At the DFT-r2SCAN level, BaGa2SiSe6 (P1) (remark: signs depend on the cell's orientation) shows a second-harmonic coefficient (d11) of 24.3 pm/V, a second-harmonic coefficient (d23) of -17.3 pm/V, a second-harmonic coefficient (d33) of 15.9 pm/V, a second-harmonic coefficient (d22) of 14.7 pm/V, a second-harmonic coefficient (d16) of 14.5 pm/V and a second-harmonic coefficient (d12) of -12.7 pm/V.